First-principles data

r2SCAN+rVV10 gives Rb2CuTaSe4 (Fddd) a nearest neighbours (Ta–Se) of 2.41 Å, a nearest neighbours (Cu–Se) of 2.44 Å and a nearest neighbours (Rb–Se) of 3.53 Å. DFT (r2SCAN) gives Hf6CoGe2 (P-62m) a nearest neighbours (Hf–Co) of 2.54 Å and a nearest neighbours (Hf–Ge) of 2.86 Å. DFT (r2SCAN) gives Sc3As2 (Pnma) a nearest neighbours (Sc–As) of 2.68 Å. r2SCAN+rVV10 predicts that CuGa2Se3Cl (Cm) has a nearest neighbours (Ga–Cl) of 2.22 Å, a nearest neighbours (Cu–Se) of 2.35 Å and a nearest neighbours (Ga–Se) of 2.39 Å. DFT (r2SCAN) predicts that CaWON2 (P1) has a nearest neighbours (W–N) of 1.77 Å, a nearest neighbours (W–O) of 1.93 Å and a nearest neighbours (Ca–O) of 2.31 Å. DFT (r2SCAN) gives YRh6As4 (P-6m2) a nearest neighbours (Rh–As) of 2.41 Å and a nearest neighbours (Y–As) of 3.03 Å. r2SCAN+U predicts that CuCrV4O12 (C2) has a nearest neighbours (V–O) of 1.64 Å, a nearest neighbours (Cr–O) of 1.95 Å and a nearest neighbours (Cu–O) of 1.98 Å. DFT (r2SCAN) gives Dy3Si3O10F (P21/c) a nearest neighbours (Si–O) of 1.61 Å, a nearest neighbours (Dy–O) of 2.22 Å and a nearest neighbours (Dy–F) of 2.23 Å. DFT (r2SCAN) predicts that HfAgZn (P-6m2) has a nearest neighbours (Ag–Zn) of 2.63 Å and a nearest neighbours (Hf–Hf) of 2.91 Å. DFT (r2SCAN) predicts that Ca4ScSn3 (I4/mcm) has a nearest neighbours (Sc–Sn) of 2.97 Å, a nearest neighbours (Sn–Sn) of 3.13 Å and a nearest neighbours (Ca–Sn) of 3.22 Å. DFT (r2SCAN) predicts that YMgPdPt (F-43m) has a nearest neighbours (Mg–Pd) of 2.90 Å, a nearest neighbours (Y–Pd) of 2.90 Å and a nearest neighbours (Y–Pt) of 2.90 Å. r2SCAN+rVV10 predicts that KLiSeCl6 (P312) has a nearest neighbours (Se–Cl) of 2.42 Å, a nearest neighbours (Li–Cl) of 2.52 Å and a nearest neighbours (K–Cl) of 3.08 Å. DFT (r2SCAN) gives SrRu2Sn2B (P4/mmm) a nearest neighbours (Ru–B) of 2.14 Å, a nearest neighbours (Ru–Sn) of 2.70 Å and a nearest neighbours (Sr–B) of 3.14 Å. DFT (r2SCAN) predicts that Ba2Cd3In (Cm) has a nearest neighbours (Cd–Cd) of 3.00 Å, a nearest neighbours (Cd–In) of 3.00 Å and a nearest neighbours (Ba–Cd) of 3.54 Å. DFT (r2SCAN) gives BeCdGe2P4 (I-4) a nearest neighbours (Be–P) of 2.22 Å, a nearest neighbours (Ge–P) of 2.32 Å and a nearest neighbours (Cd–P) of 2.50 Å. DFT (r2SCAN) predicts that Cd2BeO3 (Cmc21) has a nearest neighbours (Be–O) of 1.64 Å and a nearest neighbours (Cd–O) of 2.18 Å. DFT (r2SCAN) gives NaYbMo2O8 (I-4) a nearest neighbours (Mo–O) of 1.78 Å, a nearest neighbours (Yb–O) of 2.34 Å and a nearest neighbours (Na–O) of 2.44 Å. DFT (r2SCAN) gives NaFeGaH6 (P312) a nearest neighbours (Fe–H) of 1.57 Å, a nearest neighbours (Ga–H) of 1.84 Å and a nearest neighbours (Na–H) of 2.20 Å. DFT (r2SCAN) predicts that G-phase Ti6Co16Si7 has a nearest neighbours (Co–Si) of 2.26 Å and a nearest neighbours (Ti–Co) of 2.69 Å. DFT (r2SCAN) gives V2RhIr (P4/mmm) a nearest neighbours (V–Ir) of 2.65 Å and a nearest neighbours (V–Rh) of 2.65 Å. r2SCAN+U predicts that Li4CoGeO6 (C2) has a nearest neighbours (Co–O) of 1.84 Å, a nearest neighbours (Ge–O) of 1.88 Å and a nearest neighbours (Li–O) of 2.00 Å. DFT (r2SCAN) gives Sm2UN4 (Pbam) a nearest neighbours (U–N) of 2.05 Å and a nearest neighbours (Sm–N) of 2.40 Å. DFT (r2SCAN) predicts that La2PoO2 (I4/mmm) has a nearest neighbours (La–O) of 2.39 Å and a nearest neighbours (La–Po) of 3.65 Å. DFT (r2SCAN) predicts that RbTl2RuF6 (Pmmn) has a nearest neighbours (Ru–F) of 1.99 Å, a nearest neighbours (Rb–F) of 2.72 Å and a nearest neighbours (Tl–F) of 2.74 Å. r2SCAN+rVV10 predicts that AgGeTeSe (P4mm) has a nearest neighbours (Ge–Se) of 2.39 Å, a nearest neighbours (Ag–Se) of 2.78 Å and a nearest neighbours (Ge–Te) of 2.85 Å. DFT (r2SCAN) gives La5Co2Ag2 (Cmce) a nearest neighbours (La–Co) of 2.89 Å and a nearest neighbours (La–Ag) of 3.23 Å. DFT (r2SCAN) gives CaMgIn4S8 (R3m) a nearest neighbours (In–S) of 2.53 Å, a nearest neighbours (Mg–S) of 2.55 Å and a nearest neighbours (Ca–S) of 2.61 Å. r2SCAN+rVV10 predicts that CaC8O4F4·4H2O (P21/m) has a nearest neighbours (H–O) of 0.97 Å, a nearest neighbours (C–O) of 1.24 Å, a nearest neighbours (C–F) of 1.34 Å, a nearest neighbours (C–C) of 1.39 Å and a nearest neighbours (Ca–O) of 2.40 Å. r2SCAN+rVV10 predicts that BiRhBr6 (C2) has a nearest neighbours (Rh–Br) of 2.50 Å and a nearest neighbours (Bi–Br) of 2.84 Å. r2SCAN+U gives LiCuNiF6 (P42nm) a nearest neighbours (Cu–F) of 1.90 Å, a nearest neighbours (Ni–F) of 1.98 Å and a nearest neighbours (Li–F) of 2.00 Å. DFT (r2SCAN) gives Ca2MnNi4Ge3 (P-4m2) a nearest neighbours (Ni–Ge) of 2.36 Å, a nearest neighbours (Mn–Ni) of 2.41 Å and a nearest neighbours (Ca–Ge) of 3.10 Å. DFT (r2SCAN) predicts that Ca2MgPd3Sn4 (P-4m2) has a nearest neighbours (Pd–Sn) of 2.62 Å, a nearest neighbours (Mg–Sn) of 2.79 Å and a nearest neighbours (Ca–Sn) of 3.38 Å.